Calculated properties

manganese aluminum boride MAB phase (Mn2AlB2), +1.2% biaxial strain in the (001) plane; PBEsol+DMFT; electronic specific heat coefficient 19.420 mJ/(mol K²)
Y2FeC [Immm, no. 71], +1% biaxial strain in the (001) plane; PBEsol+DMFT; electronic specific heat coefficient 15.416 mJ/(mol K²)
MoVS2Se2 [P-6m2, no. 187]; PBEsol+DMFT; electronic specific heat coefficient 14.238 mJ/(mol K²)
CrWPt8Pd2 [Fmmm, no. 69]; PBEsol+DMFT; electronic specific heat coefficient 54.06 mJ/(mol K²)
LaRuAsO [P4/nmm]; PBEsol+DMFT; electronic specific heat coefficient 2.964 mJ/(mol K²)
TaWTi2C4 [C2/m, no. 12]; PBEsol+DMFT; electronic specific heat coefficient 6.752 mJ/(mol K²)
NbW7 [P4/mmm, no. 123], +1.2% uniaxial strain along [110]; PBEsol+DMFT; electronic specific heat coefficient 7.208 mJ/(mol K²)
HfVGe(001) surface [P4/nmm, no. 129], 7.2 Å film; PBEsol+DMFT; electronic specific heat coefficient 12.489 mJ/(mol K²)
MnCoS2 [P-4m2, no. 115], sheet, 1 layer; PBEsol+DMFT; electronic specific heat coefficient 12.448 mJ/(mol K²)
BaSrCo4P8 [P4/mmm, no. 123], +1% biaxial strain in the (001) plane; PBEsol+DMFT; electronic specific heat coefficient 27.68 mJ/(mol K²)
Hf2Zr2VN5 [C2/m, no. 12]; PBEsol+DMFT; electronic specific heat coefficient 31.97 mJ/(mol K²)
TiAuIn2 [P4/mmm]; PBEsol+DMFT; electronic specific heat coefficient 6.464 mJ/(mol K²)